DFT results

According to r²SCAN+D4, triclinic Cl3GaS3Se3 in P-1, triclinic has a calculated density of 3.00 g/cc.